First-principles data

Calculations on AgAlS₄Sn (space group No. 74) with r2SCAN + spin-orbit coupling (remark: The undoped crystal's own electrons and holes change the coefficient by 10 μV/K or more up to 10¹⁹ per cm³ at 900 K, and the second set's often at heavier doping and lower temperature too. Those values hang on the gap, and on giving electrons and holes the same relaxation time. r2SCAN usually makes a gap too narrow. HSE06 gives these bands a gap of 1.41 eV) yield an intrinsic Seebeck coefficient at 600 K of -362 uV/K and an intrinsic Seebeck coefficient at 900 K of -250 uV/K.

With DFT-PBEsol, we obtain for MgNi₂Te₃ (space group No. 182) ((0001)-plane biaxial strain: -1.6%) a cell volume per atom of 20 A^3/atom.

Calculations on AuO₆Sr₂Y (space group No. 225) (same cell size and shape as Ba₂YAuO₆) with DD-r2SCANH yield a calculated minimum direct energy gap of 3.833 eV.

Calculations on Mn₂Pd₆Sb (space group No. 12) with DFT (r2SCAN) yield a maximum integrated spin magnetization within an atomic sphere of 4.11 μ_B.